{"formula": "Ag2In", "sg": "Cmcm, no. 63", "xc": "DFT (r2SCAN)", "unit cell volume [Å³]": 227.2, "number of formula units Z": 4, "volume per atom [Å³]": 18.93}